## hexagonal Au2In (P63/mmc, #194)
SevenNet-0 (machine-learned potential) results
unit cell volume (Z = 2): 118.2 Å³